Simulation summary

* Rb2CdCl2Br2 (space group I4/mmm): r2SCAN+D3(BJ)-ATM lowest zone-center optical phonon frequency (negative if imaginary) 44.75 cm^-1, average ε∞ 2.860, n_avg (long-wavelength limit, mean over directions) 1.691, Δn (ne − no) 0.011
* HgRb₂Te (space group Fm-3m): GGA-PBEsol lowest zone-center optical phonon frequency (negative if imaginary) 33.97 cm^-1, average ε∞ 6.571, n_avg (long-wavelength limit, mean over directions) 2.563, Δn (ne − no) 0.000